Simulation summary

## ordered Sn$_{0.75}$Ge$_{0.25}$S$_{0.5}$Se$_{1.5}$ (space group No. 156), uniaxial ε_[1$\bar{1}$00] = +2.4%, ε$_{⊥}$ = 0
SevenNet-0+D3(BJ) (machine-learned potential) results
lowest zone-centre optic mode frequency (negative when imaginary): 11.58 cm⁻¹

## HfLi3CuZn (space group R3m)
HSE results
lowest zone-centre optic mode frequency (negative when imaginary): 95.63 cm⁻¹

## SiO2 (space group P6322), +1.6% uniaxial strain along [0001]
r²SCAN results
lowest zone-centre optic mode frequency (negative when imaginary): 25.26 cm⁻¹

## Li2MoOF5 (space group Cm)
PET-OMat-S (machine-learned potential) results
lowest zone-centre optic mode frequency (negative when imaginary): 159.1 cm⁻¹

## ScIrGa$_{2}$ (space group No. 63), uniaxial ε_[010] = +3%, ε$_{⊥}$ = 0
PET-OMat-S (machine-learned potential) results
lowest zone-centre optic mode frequency (negative when imaginary): 64.29 cm⁻¹

## CrCo$_{2}$Ni$_{9}$ (space group No. 123)
GGA-PBEsol results
lowest zone-centre optic mode frequency (negative when imaginary): 118.9 cm⁻¹

## CsTlBa$_{2}$Br$_{6}$ (space group No. 146)
PET-OMat-S (machine-learned potential) results
lowest zone-centre optic mode frequency (negative when imaginary): 32.85 cm⁻¹

## Cu2Sb-type manganese aluminum germanide (space group No. 129), (110) in-plane biaxial strain of -1%
GGA-PBEsol results
lowest zone-centre optic mode frequency (negative when imaginary): 125.7 cm⁻¹

## ordered Mg$_{0.2}$Zn$_{0.8}$Se (space group No. 119)
r2SCAN+D4 results
lowest zone-centre optic mode frequency (negative when imaginary): 48.84 cm⁻¹
average high-frequency dielectric constant: 5.885
orientationally averaged refractive index in the long-wavelength limit: 2.426
linear birefringence (e-ray index minus o-ray index): -0.027

## Ba$_{2}$SrWO$_{6}$ (space group No. 225)
GGA-PBEsol results
lowest zone-centre optic mode frequency (negative when imaginary): -152.2 cm⁻¹
average high-frequency dielectric constant: 4.507
orientationally averaged refractive index in the long-wavelength limit: 2.123
linear birefringence (e-ray index minus o-ray index): 0.000

## Ru$_{5}$Ge (space group No. 10), +1% uniaxial strain parallel to [010]
r²SCAN results
lowest zone-centre optic mode frequency (negative when imaginary): 49.05 cm⁻¹

## TlNbOBr4 (space group C2), +1.8% shear strain between [010] and [100]
r2SCAN+rVV10 results
lowest zone-centre optic mode frequency (negative when imaginary): 30.09 cm⁻¹

## InGaBSb$_{3}$ (space group No. 9)
PET-MAD-S 1.6 (machine-learned potential) results
lowest zone-centre optic mode frequency (negative when imaginary): 52.46 cm⁻¹

## ferroelectric LiNbO3 (space group R3c), -1% biaxial strain in the (11-20) plane
PET-OMat-S (machine-learned potential) results
lowest zone-centre optic mode frequency (negative when imaginary): 126.8 cm⁻¹

## NbRh3 (space group Pm-3m), -1% biaxial strain in the (111) plane
PET-OMat-S (machine-learned potential) results
lowest zone-centre optic mode frequency (negative when imaginary): 145.1 cm⁻¹

## MoNi$_{6}$Al (space group No. 123)
EAM (force field) results
lowest zone-centre optic mode frequency (negative when imaginary): 133.3 cm⁻¹

## BaMgPd2Zn2 (space group P-3m1), +1% biaxial strain in the (11-20) plane, other dimensions held
r²SCAN results
lowest zone-centre optic mode frequency (negative when imaginary): 56.76 cm⁻¹

## CdHg2ZnTeS3 (space group Amm2), +4.5% shear strain between [010] and [001]
PET-MAD-S 1.6 (machine-learned potential) results
lowest zone-centre optic mode frequency (negative when imaginary): 19.60 cm⁻¹

## Ga$_{7}$N$_{2}$P$_{4}$As (space group No. 160)
r²SCAN results
lowest zone-centre optic mode frequency (negative when imaginary): 44.37 cm⁻¹

## Ca2HfNbSb4 (space group P2/m)
HSE results
lowest zone-centre optic mode frequency (negative when imaginary): 42.49 cm⁻¹

## Cs$_{2}$Hg$_{3}$Sn$_{2}$S$_{8}$ (space group No. 2)
HSE results
lowest zone-centre optic mode frequency (negative when imaginary): 23.55 cm⁻¹

## AlBN2 (space group Cm), -1.5% biaxial strain in the (001) plane
rev-vdW-DF2 results
lowest zone-centre optic mode frequency (negative when imaginary): 236.9 cm⁻¹
average κ$_{L}$ at 300 K: 202.2 W m⁻¹ K⁻¹
Tr(κ$_{L}$)/3 at 300 K with zero isotopic mass variance: 208.7 W m⁻¹ K⁻¹

## YNi$_{3}$Cu$_{2}$ (space group No. 191), (0001) in-plane biaxial strain of -0.75%
GGA-PBEsol results
lowest zone-centre optic mode frequency (negative when imaginary): 63.31 cm⁻¹

## Pd10MgZn (space group C2/m)
GGA-PBEsol results
lowest zone-centre optic mode frequency (negative when imaginary): 99.14 cm⁻¹

## MgScS$_{2}$ (space group No. 166)
HSE results
lowest zone-centre optic mode frequency (negative when imaginary): 204.0 cm⁻¹

## FrCs$_{3}$Br$_{4}$ (space group No. 65)
GGA-PBEsol results
lowest zone-centre optic mode frequency (negative when imaginary): 21.65 cm⁻¹
average high-frequency dielectric constant: 2.681
orientationally averaged refractive index in the long-wavelength limit: 1.637

## Cd3Mg2STe4 (space group R3m)
PET-OMAD-S (machine-learned potential) results
lowest zone-centre optic mode frequency (negative when imaginary): 21.09 cm⁻¹

## Cu$_{2}$CrS$_{4}$ (space group No. 111)
LDA results
lowest zone-centre optic mode frequency (negative when imaginary): 98.75 cm⁻¹

## Mg$_{5}$PdIn (space group No. 123)
GGA-PBEsol results
lowest zone-centre optic mode frequency (negative when imaginary): 96.68 cm⁻¹

## MoIr$_{5}$ (space group No. 65), at a pressure of 4 GPa
r²SCAN results
lowest zone-centre optic mode frequency (negative when imaginary): 102.3 cm⁻¹

## half-Heusler NaMgP (space group F-43m)
GGA-PBEsol results
lowest zone-centre optic mode frequency (negative when imaginary): 244.2 cm⁻¹
average κ$_{L}$ at 300 K: 6.575 W m⁻¹ K⁻¹
Tr(κ$_{L}$)/3 at 300 K with zero isotopic mass variance: 6.685 W m⁻¹ K⁻¹

## Mg2H2O3 (space group P-3m1), -3% uniaxial strain along [11-20]
LDA results
lowest zone-centre optic mode frequency (negative when imaginary): 86.25 cm⁻¹